## orthorhombic Sr$_{3}$GeO(100) grown on cubic BaZrO$_{3}$(110)
r2SCAN+rVV10 results
ideal work of separation (W$_{sep}$): 0.786 J m⁻²
smallest cross-interface atomic separation: 2.33 angstrom
interface dipole barrier: -0.376 eV

## tetragonal CuMnAs(001) grown on rhombohedral CdCN$_{2}$(01$\bar{1}$2)
r2SCAN+rVV10 results
remark: this method failed a lab check: work of separation
ideal work of separation (W$_{sep}$): 1.25 J m⁻²

## cubic SrPd$_{2}$(111) grown on TiSi$_{2}$(001) [Fddd]
r2SCAN+rVV10 results
ideal work of separation (W$_{sep}$): 2.31 J m⁻²
smallest cross-interface atomic separation: 2.42 angstrom
contact potential difference Φ(SrPd$_{2}$) − Φ(TiSi$_{2}$): -0.689 eV

## bilayer ZrSe2
r2SCAN+rVV10 results
remark: this method failed a lab check: work of separation
work of adhesion (W$_{ad}$): 0.289 J m⁻²

## monoclinic MgMoO$_{4}$(010) grown on monoclinic BiVO$_{4}$(110), lattice match 2
r2SCAN+rVV10 results
ideal work of separation (W$_{sep}$): 0.391 J m⁻²
smallest cross-interface atomic separation: 2.08 angstrom
interface dipole barrier: 0.571 eV

## cubic MgAu(100) grown on L12 Ni$_{3}$Si(100)
r2SCAN+rVV10 results
ideal work of separation (W$_{sep}$): 3.34 J m⁻²
smallest cross-interface atomic separation: 2.46 angstrom
contact potential difference Φ(MgAu) − Φ(Ni$_{3}$Si): -0.25 eV

## tetragonal SrS$_{2}$(100) grown on monoclinic YTaO$_{4}$(11$\bar{1}$)
r2SCAN+rVV10 results
ideal work of separation (W$_{sep}$): 1.22 J m⁻²
smallest cross-interface atomic separation: 2.41 angstrom
interface dipole barrier: 0.133 eV

## orthorhombic Ag$_{2}$GeS$_{3}$(100) grown on rhombohedral BaTiF$_{6}$(11$\bar{2}$0)
r2SCAN+rVV10 results
ideal work of separation (W$_{sep}$): 0.20 J m⁻²
smallest cross-interface atomic separation: 2.72 angstrom
interface dipole barrier: 0.05 eV

## emplectite BiCuS$_{2}$(001) grown on rock-salt MgO(100)
r2SCAN+rVV10 results
ideal work of separation (W$_{sep}$): 0.344 J m⁻²
smallest cross-interface atomic separation: 2.78 angstrom
interface dipole barrier: 0.265 eV

## cubic LuS(100) grown on orthorhombic Al$_{2}$TiO$_{5}$(010)
r2SCAN+rVV10 results
remark: this method failed a lab check: work of separation
ideal work of separation (W$_{sep}$): 1.45 J m⁻²

## Pnma PtSi(011) on Pmc21 InGaN2(110) [wurtzite (10-10)]
r2SCAN+rVV10 results
remark: this method failed a lab check: work of separation
ideal work of separation (W$_{sep}$): 3.11 J m⁻²

## cubic GaN(110) grown on tetragonal AlInP$_{2}$(112) [zincblende (110)]
r2SCAN+rVV10 results
ideal work of separation (W$_{sep}$): 1.69 J m⁻²
smallest cross-interface atomic separation: 1.80 angstrom
interface dipole barrier: -0.40 eV

## Fm-3m YN(100) on Fm-3m MgO(100)
r2SCAN+rVV10 results
ideal work of separation (W$_{sep}$): 0.52 J m⁻²
smallest cross-interface atomic separation: 2.54 angstrom
interface dipole barrier: 0.17 eV

## P63/mmc AuSn(10-10) on Ibam SiSe2(110)
r2SCAN+rVV10 results
remark: this method failed a lab check: work of separation
ideal work of separation (W$_{sep}$): 0.303 J m⁻²

## I-42m Cu2WS4(001) on Pnma BeAl2O4(101)
r2SCAN+rVV10 results
ideal work of separation (W$_{sep}$): 0.423 J m⁻²
smallest cross-interface atomic separation: 2.21 angstrom
interface dipole barrier: -0.386 eV

## I4/mmm Pt2Si(112) on P6/mmm NdGa2(10-11)
r2SCAN+rVV10 results
ideal work of separation (W$_{sep}$): 2.63 J m⁻²
smallest cross-interface atomic separation: 2.50 angstrom
contact potential difference Φ(Pt$_{2}$Si) − Φ(NdGa$_{2}$): 1.45 eV

## cubic Pd$_{13}$Te$_{3}$(100) grown on cubic ScN(100)
r2SCAN+rVV10 results
remark: this method failed a lab check: work of separation
ideal work of separation (W$_{sep}$): 2.34 J m⁻²

## fcc Pt(111) grown on tetragonal CaO$_{2}$(001)
r2SCAN+rVV10 results
remark: this method failed a lab check: work of separation
ideal work of separation (W$_{sep}$): 0.724 J m⁻²

## tetragonal ZnSiAs$_{2}$(110) grown on tetragonal CuAlSe$_{2}$(110)
r2SCAN+rVV10 results
ideal work of adhesion: 1.44 J m⁻²
min. cross-interface atomic distance: 2.34 angstrom
interface dipole potential step: 0.04 eV

## Pm-3m RbCaF3(100) on I4/mmm Rb2CaH4(001)
r2SCAN+rVV10 results
ideal work of separation (W$_{sep}$): 0.899 J m⁻²
smallest cross-interface atomic separation: 2.23 angstrom
interface dipole barrier: -0.297 eV

## tetragonal WSi$_{2}$(110) grown on orthorhombic ScGe$_{2}$(010)
r2SCAN+rVV10 results
ideal work of separation (W$_{sep}$): 3.01 J m⁻²
smallest cross-interface atomic separation: 2.48 angstrom
contact potential difference Φ(WSi$_{2}$) − Φ(ScGe$_{2}$): -0.814 eV

## P42/mnm MgSb2O6(001) on Fd-3m Si(111)
r2SCAN+rVV10 results
ideal work of separation (W$_{sep}$): 3.55 J m⁻²
smallest cross-interface atomic separation: 1.67 angstrom
interface dipole barrier: 0.289 eV

## cubic AuZn(110) grown on monoclinic Ga$_{2}$O$_{3}$(100)
r2SCAN+rVV10 results
remark: this method failed a lab check: work of separation
ideal work of separation (W$_{sep}$): 0.72 J m⁻²

## Sb(0001)/ZrSiO$_{4}$(101) interface
r2SCAN+rVV10 results
remark: this method failed a lab check: a work of adhesion's change between two substrates
separation work: 0.430 J m⁻²
min(W$_{sep}$, 2γ_metal): 0.434 J m⁻²
θ$_{c}$: 63.6 °